formula & space group & system & method & VBM depth below vacuum [eV] \\
\hline
Ba$_4$ZrO$_6$(11$\bar{2}$0) slab & R$\bar{3}$c, No. 167 & terminated by 2 Ba, with 2 O beneath, from the bulk band edges & HSE06 & 4.23 \\
In$_2$AlAs$_3$(001) slab & I$\bar{4}$m2, No. 119 & terminated by a half-occupied layer of In, with As and Al beneath, from the bulk band edges & HSE06 & 4.95 \\